First-principles data

According to a hydrogen-like model (on r²SCAN's band mass), a F-on-O substitution (F(O)) in ilmenite-type ZnSiO3 (remark: a hydrogen-like estimate) has a min(ET − EV, EC − ET) for the deepest defect level in HSE06 of 0.03 eV and a dopant donor ionisation energy from the conduction-band edge calculated with HSE06 of 0.03 eV.